Simulation summary

According to DFT-PBEsol, YScC3N6 (Cm, No. 8) has a strong-absorption edge at α = 10 × 10⁴ cm⁻¹ of 3.113 eV, a reflectivity R(λ = 589 nm) of 21.08 %, a n at 589 nm of 2.698, a k at 589 nm of 0.011, a n at 193 nm of 2.022 and a k at 193 nm of 1.409.
At the DFT-r2SCAN level, zinc metavanadate (C2, No. 5) shows a strong-absorption edge at α = 10 × 10⁴ cm⁻¹ of 3.311 eV, a reflectivity R(λ = 589 nm) of 17.30 %, a n at 589 nm of 2.424, a k at 589 nm of 0.000, a n at 193 nm of 1.888 and a k at 193 nm of 1.557.
According to DFT-HSE06, IrAsTe (Pca2_1, No. 29) has a strong-absorption edge at α = 10 × 10⁴ cm⁻¹ of 2.441 eV, a reflectivity R(λ = 589 nm) of 39.40 %, a n at 589 nm of 4.371, a k at 589 nm of 0.080, a n at 193 nm of 2.086 and a k at 193 nm of 2.589.
At the DFT-r2SCAN level, the cesium lithium rhodium fluoride Cs2LiRhF6 (Fm-3m, No. 225) (at the lattice parameters of Rb2LiRhF6) shows a strong-absorption edge at α = 10 × 10⁴ cm⁻¹ of 5.682 eV, a reflectivity R(λ = 589 nm) of 7.656 %, a n at 589 nm of 1.765, a k at 589 nm of 0.000, a n at 193 nm of 2.693 and a k at 193 nm of 0.304.
According to DFT-r2SCAN, the calcium magnesium antimonide CaMg2Sb2 (I4/mmm, No. 139) has a strong-absorption edge at α = 10 × 10⁴ cm⁻¹ of 1.778 eV, a reflectivity R(λ = 589 nm) of 43.85 %, a n at 589 nm of 4.477, a k at 589 nm of 1.376, a n at 193 nm of 0.804 and a k at 193 nm of 2.165.
At the MS2 level, InB4N5 (Imm2, No. 44) shows a strong-absorption edge at α = 10 × 10⁴ cm⁻¹ of 4.287 eV, a reflectivity R(λ = 589 nm) of 16.60 %, a n at 589 nm of 2.375, a k at 589 nm of 0.000, a n at 193 nm of 2.534 and a k at 193 nm of 0.394.